First-principles data

At the DFT (PBEsol) level, BePtPdLi [F-43m, no. 216] shows a magnetic moment per formula unit of 0.00 μB. At the r2SCAN meta-GGA level, GaCuI4 [I-4, no. 82] shows a magnetic moment per formula unit of 0.00 μB.